* blossite (copper pyrovanadate), transition: Néel: r²SCAN fit to orders Néel temperature in the mean-field approximation from a fit to the energies of magnetic configurations 48 K, θCW (fit to energies of magnetic configurations) -39 K, magnon bandwidth from energy mapping 28 meV, magnon velocity from energy mapping 10.6 km s⁻¹